First-principles data

Within r2SCAN+U, K2InCrF6 (Pmmn) is found to have a shortest Cr–F distance of 1.88 Å, a shortest In–F distance of 2.37 Å and a shortest K–F distance of 2.63 Å.

Cs3Ag2F7 (I4/mmm) was studied in r²SCAN, where its shortest Ag–F distance equals 2.17 Å and its shortest Cs–F distance equals 3.00 Å.